r2SCAN+U gives gamma-Ti3O5 (C2/c) a net magnetic moment μ of 0.25 μB per atom.

r2SCAN+rVV10 gives CsCl-type YSb a net magnetic moment μ of 0.00 μB per atom.